Formula	Space group	Case	Theory	out-of-plane strain normal to (11-20) [%]
AlTi3	P63/mmc	biaxially strained by -1% in the (11-20) plane	DFT (r2SCAN)	0.821